Computed values

## tetragonal ordered Zr0.5Ti2.5Co2 in P4/mmm, tetragonal
DFT-r2SCAN results
elastic constant C11: 251 GPa
elastic constant C12: 81.9 GPa
elastic constant C13: 98.1 GPa
elastic constant C33: 198 GPa
elastic constant C44: 80.9 GPa
elastic constant C66: 75.1 GPa

## Al0.3125Ga0.6875As0.625Sb0.375/GaSb0.5As0.5 on a (001) GaP0.3125Sb0.6875 substrate
HSE06 + SOC results
ΔE_c (GaSb0.5As0.5 relative to Al0.3125Ga0.6875As0.625Sb0.375): -0.183 eV
ΔE_v (Al0.3125Ga0.6875As0.625Sb0.375 relative to GaSb0.5As0.5): -0.158 eV
computed band gap of Al0.3125Ga0.6875As0.625Sb0.375: 1.056 eV
computed band gap of GaSb0.5As0.5: 0.715 eV